At the GAM level, AgCuAl2 [I-4m2] shows a lowest zone-center optical phonon frequency (negative if imaginary) of 145.7 1/cm.
At the r²SCAN+D3(BJ) level, Sr2ScAuO6 [Fm-3m] (cell parameters taken from Ba2ScAuO6) shows a lowest zone-center optical phonon frequency (negative if imaginary) of -133.7 1/cm, a mean electronic dielectric constant ε∞ of 5.531, an orientationally averaged refractive index in the long-wavelength limit of 2.352 and a birefringence (ne − no) of 0.000.
According to PBEsol, Au3Cu2In [P-6m2] has a lowest zone-center optical phonon frequency (negative if imaginary) of 35.76 1/cm.
According to HSE06, CdCN2 [I-42d] (+0.75% isotropic strain within the (100) plane) has a lowest zone-center optical phonon frequency (negative if imaginary) of 33.85 1/cm.